{"formula": "Cs6MoP4", "sg": "P63mc, #186", "xc": "r2SCAN+rVV10", "conventional cell volume [Å³]": 851.2, "number of formula units Z": 2}
{"formula": "PtIr2Si2", "sg": "P-3m1", "xc": "r2SCAN", "conventional cell volume (Z = 1) [Å³]": 72.76}
{"formula": "copper metasilicate", "sg": "C2/c, #15", "xc": "rev-vdW-DF2", "unit cell volume (20 atoms) [Å³]": 209.2}
{"formula": "Y6ScInN8", "sg": "C2/m, #12", "xc": "PET-OMat-S (machine-learned potential)", "conventional cell volume (32 atoms) [Å³]": 451.6, "volume per atom [Å³]": 14.11}
{"formula": "BaAg2SiS2Te2", "sg": "C2, #5", "xc": "LDA", "conventional cell volume [Å³]": 401.2, "number of formula units Z": 2}
{"formula": "TaNiCu2", "sg": "P4/mmm, #123", "xc": "r2SCAN", "cell volume (4 atoms) [Å³]": 51.15, "volume per atom [Å³]": 12.79}
{"formula": "GaAl2N3", "sg": "P3m1", "xc": "PBE", "volume of the unit cell [Å³]": 66.22, "number of atoms in the cell": 6}
{"formula": "Ba2AlTaO6", "sg": "Fm-3m", "xc": "r2SCAN+rVV10", "volume of the conventional unit cell (Z = 4) [Å³]": 502.5}
{"formula": "2H-tungsten ditelluride", "xc": "rVV10", "volume of the unit cell [Å³]": 160.9, "number of atoms in the cell": 6}
{"formula": "TiCuAl2", "sg": "P4mm, #99", "xc": "OFR2", "unit-cell volume [Å³]": 58.20, "number of formula units Z": 1, "volume per atom [Å³]": 14.55}
{"formula": "Ra2HgSeO6", "sg": "Fm-3m, #225", "xc": "AM05+U", "unit cell volume (40 atoms) [Å³]": 587.9}
{"formula": "La2O2(SO4)", "sg": "C2/c", "xc": "PBEsol", "unit cell volume (Z = 4) [Å³]": 485.3}